First-principles data

Task: estimate the DFT (r2SCAN) result for a neutral Y-on-La antisite (site 5 of 5) in La12Y3Sc in P4/mmm (32-atom cell, from the pure elements).
Answer: formation energy 0.09 eV